First-principles data

Q: What does DFT-PBEsol give for rhombohedral CoHf₂V₃ (R3̄m, rhombohedral) (remark: without LO-TO splitting)?
A: The highest-frequency Γ mode without LO–TO splitting is 331 cm-1.

Q: What does SevenNet-0 (machine-learned potential) give for BaSnN2 (P4/nmm) (on the lattice of BaTiN2) (remark: without LO-TO splitting)?
A: The highest-frequency Γ mode without LO–TO splitting is 628 cm-1.